Within DFT-LDA, full-Heusler ScPd₂Sn is found to have a unit cell volume of 265.8 Å³, a number of atoms in the cell of 16 and a volume per atom of 16.61 Å³.